DFT results

Q: What does MACE-MPA-0 (machine-learned potential) give for the (0001) surface of NiSe (P63/m) (7.5 Å film)?
A: The surface energy per unit area is 0.30 J m⁻².

Task: estimate the r²SCAN result for a Co$_3$Mn$_2$Si(010) slab (Cmmm).
Answer: surface energy per unit area 2.05 J m⁻²

Q: What does r²SCAN give for a BeKO$_4$V(100) slab (I$\bar{4}$)?
A: The surface energy per unit area is 0.59 J m⁻².

Task: estimate the r²SCAN result for a Cu$_2$SSe$_3$SnZn(010) slab (P1).
Answer: surface energy per unit area 0.41 J m⁻²

Q: What does r²SCAN give for an As$_4$FeMn$_5$(100) slab (P$\bar{4}$m2)?
A: The surface energy per unit area is 0.79 J m⁻².

Task: estimate the LDA result for the (010) surface of Cr2B (Fddd) (7.3 Å film) (remark: doubtful: it includes the strain energy of another functional's geometry).
Answer: surface energy per unit area 4.13 J m⁻²

Task: estimate the PBEsol result for the (001) surface of Zr2CuSi4 (Cmcm) (5.5 Å film).
Answer: surface energy per unit area 2.04 J m⁻²

Task: estimate the r²SCAN result for a Fe$_4$Si$_2$Zr(001) slab (P4$_2$/mnm) (7.3 Å thin film).
Answer: surface energy per unit area 2.29 J m⁻²

Task: estimate the r2SCAN+rVV10 result for a CdHg$_2$STe$_2$(132) slab (Imm2).
Answer: surface energy per unit area 0.32 J m⁻²

Q: What does PBEsol give for the (010) surface of Lu2Te3 (Fddd) (11.9 Å film)?
A: The surface energy per unit area is 0.42 J m⁻².

Q: What does r²SCAN give for a MoO$_7$Te$_2$(10$\bar{2}$) slab (P2$_1$/c)?
A: The surface energy per unit area is 0.33 J m⁻².

Q: What does r²SCAN give for the (001) surface of Hf3V2Ga6 (Pmmn)?
A: The surface energy per unit area is 1.80 J m⁻².

Task: estimate the r2SCAN+U result for the (113) surface of Sr4Mn3O10 (Cmce).
Answer: surface energy per unit area 1.05 J m⁻²

Task: estimate the r2SCAN+rVV10 result for the (112) surface of Ga2TeSe2 (Imm2).
Answer: surface energy per unit area 0.44 J m⁻²

Task: estimate the r2SCAN+rVV10 result for a rutile O$_2$Sn(310) slab (P4$_2$/mnm).
Answer: surface energy per unit area 1.88 J m⁻²

Task: estimate the PBEsol result for the (110) surface of Sc2NiIn (Fm-3m) (no spin).
Answer: surface energy per unit area 1.11 J m⁻²